{"compound": "calcia (21-30) surface", "space_group": "P63/mmc", "method": "r²SCAN", "surface energy [J/m²]": 1.30, "measured": "CaO (Fm-3m): mean surface energy 1.31 J/m² (298 K, surface enthalpy)"}
{"compound": "thallium arsenic selenide (21-31) surface", "space_group": "R3m", "method": "r2SCAN+rVV10", "surface energy [J/m²]": 0.37}